r2SCAN with HSE06 band edges gives C_O in NaCl-type SrO (in the growth that favours it most) (remark: further charges may be stable) a formation energy E_f of the defect with charge +4 for a Fermi level at the top of the valence band of -4.57 eV, a formation energy E_f of the defect with charge +3 for a Fermi level at the top of the valence band of -2.25 eV, a formation energy E_f of the defect with charge +1 for a Fermi level at the top of the valence band of 1.39 eV, a formation energy E_f of the defect with charge 0 for a Fermi level at the top of the valence band of 3.16 eV and a formation energy E_f of the defect with charge -1 for a Fermi level at the top of the valence band of 6.53 eV. r2SCAN with HSE06 band edges gives Vac_Ta in NaBa3TaO6 (R-3c, #167) (in the growth that favours it most) (remark: further charges may be stable) a formation energy E_f of the defect with charge +2 for a Fermi level at the top of the valence band of 2.18 eV, a formation energy E_f of the defect with charge +1 for a Fermi level at the top of the valence band of 3.40 eV, a formation energy E_f of the defect with charge 0 for a Fermi level at the top of the valence band of 4.69 eV, a formation energy E_f of the defect with charge -1 for a Fermi level at the top of the valence band of 6.27 eV, a formation energy E_f of the defect with charge -2 for a Fermi level at the top of the valence band of 8.24 eV and a formation energy E_f of the defect with charge -3 for a Fermi level at the top of the valence band of 10.19 eV.